DFT results

* Ca2Cu3 in P-3m1, (11-20) surface, 8.2 Å film: r2SCAN average nearest-neighbor distance ⟨d_NN⟩ 2.561 Å, vertical distance between the film's topmost and bottommost nuclei 6.117 Å, minimum interatomic distance 2.386 Å
* trigonal Co₃Pt₄Cu₅ in P3m1, trigonal, lattice fixed to that of Co₃Ag₄Cu₅: r2SCAN average nearest-neighbor distance ⟨d_NN⟩ 2.576 Å, avg. NN distance at the Pt site (12 neighbors) 2.748 Å
* tetragonal FeCo₂Pt₃Ni₂ in P4mm, tetragonal, (110) slab, film thickness 9.4 Å: r2SCAN average nearest-neighbor distance ⟨d_NN⟩ 2.501 Å, vertical distance between the film's topmost and bottommost nuclei 8.029 Å, minimum interatomic distance 2.324 Å
* MnP-type NiSi in Pnma, +2% biaxial strain in the (100) plane, other dimensions held: r2SCAN average nearest-neighbor distance ⟨d_NN⟩ 2.284 Å, minimum distance from Si to its nearest neighbors 2.284 Å, largest Si–ligand distance in the first coordination shell 2.682 Å
* trigonal SiSb₄Se₇ in P-3m1, trigonal, lattice fixed to that of SiBi₄Se₇: r²SCAN+rVV10 average nearest-neighbor distance ⟨d_NN⟩ 2.824 Å, avg. NN distance at the Sb site (6 neighbors) 2.918 Å
* tetragonal Zr₂TaRh in P4/mmm, tetragonal, lattice fixed to that of Ti₂TaRh: r2SCAN average nearest-neighbor distance ⟨d_NN⟩ 2.729 Å, avg. NN distance at the Zr site (14 neighbors) 2.935 Å
* trigonal SrVAsO₆ in P312, trigonal, lattice fixed to that of BaVAsO₆: HSE06 average nearest-neighbor distance ⟨d_NN⟩ 1.935 Å, avg. NN distance at the Sr site (6 neighbors) 2.661 Å
* monoclinic Cu₂HgPbSSe₃ in Cm, monoclinic, lattice fixed to that of Cu₂HgGeSSe₃: r2SCAN average nearest-neighbor distance ⟨d_NN⟩ 2.336 Å, avg. NN distance at the Pb site (4 neighbors) 2.612 Å